DFT results

Formula & Symmetry & Functional & Result \\
\hline
Re2GaAlSi2 & P4mm & HSEsol & unit cell volume 79.50 Å³; number of atoms in the cell 6 \\
InGaWO6 & P-421m & PBEsol & unit cell volume 204.0 Å³; number of atoms in the cell 18 \\
Rb6B16N16Te3 & P312 & r2SCAN & unit cell volume 815.1 Å³; number of atoms in the cell 41; volume per atom 19.88 Å³ \\
CoPd5 & Cmmm & PBEsol & unit cell volume 167.9 Å³; number of formula units Z 2 \\
B20 MnSi & P213 & optB88-vdW & unit cell volume (Z = 4) 92.80 Å³ \\
Ba2PSbTe6 & Fm-3m & MACE-MPA-0 (machine-learned potential) & unit cell volume (Z = 4) 1457 Å³ \\
strontium aluminate (SrAl2O4) & Pnma & HSE06 & unit cell volume (Z = 4) 282.8 Å³; volume per atom 10.10 Å³ \\
V7S8 & P-1 & r2SCAN & unit cell volume 738.5 Å³; number of formula units Z 3 \\
Li3Cu3Mg15Ni16TaO38 & R3 & r2SCAN+U & unit cell volume (hexagonal axes) 2100 Å³; number of formula units Z 3 \\
CuRh4Ti5 & P4/mmm & PBEsol & unit cell volume 143.7 Å³; number of formula units Z 1; volume per atom 14.37 Å³ \\
IrNiCuAl3 & P4mm & r2SCAN & unit cell volume 76.15 Å³; number of formula units Z 1 \\
Na2O & Pnma & r2SCAN & unit cell volume 153.8 Å³; number of formula units Z 4; volume per atom 12.82 Å³ \\
TiGe2O6 & C2 & rigid-ion Morse (force field) & unit cell volume (18 atoms) 317.0 Å³ \\
NbIrGe & P-6m2 & HSE06 & unit cell volume 45.68 Å³; number of atoms in the cell 3 \\
beta-zirconium & - & r2SCAN & unit cell volume (2 atoms) 45.84 Å³ \\
Cu2PbTe3 & Imm2 & rev-vdW-DF2 & unit cell volume 373.6 Å³; number of formula units Z 2; volume per atom 31.13 Å³ \\
LiScRuSn & F-43m & PBE & unit cell volume 272.3 Å³; number of formula units Z 4 \\
PtCuAl4 & I422 & PET-OMAD-S (machine-learned potential) & unit cell volume 182.8 Å³; number of formula units Z 2; volume per atom 15.23 Å³ \\
ordered InTe0.25Se0.5S0.25 & Cm & MACE-MPA-0 (machine-learned potential) & unit cell volume 486.4 Å³; number of atoms in the cell 16; volume per atom 30.40 Å³ \\
rock-salt germanium monoselenide & Fm-3m & SevenNet-0 (machine-learned potential) & unit cell volume 185.3 Å³; number of formula units Z 4 \\
MnBr2Cl2 & C2/c & r2SCAN+U+rVV10 & unit cell volume 581.4 Å³; number of atoms in the cell 20 \\
ordered In0.75Ga0.25As0.75Sb0.25 & Amm2 & r2SCAN+SOC & unit cell volume 457.2 Å³; number of atoms in the cell 16 \\
chromium tantalate (CrTaO4) & Pmmm & r2SCAN & unit cell volume (12 atoms) 130.7 Å³; volume per atom 10.89 Å³ \\
LiIn5Se4S4 & F-43m & r2SCAN+rVV10 & unit cell volume 1325 Å³; number of atoms in the cell 56 \\